According to r2SCAN+rVV10 with HSE06 band edges, V_Rb in Rb2Sb2Se3S (P1) (Wyck. 1a, frac. coords. 0.31 0.71 0.48, most defect-favoring growth limit) has a formation energy ΔE_f with the Fermi level at the center of the bandgap of 0.47 eV.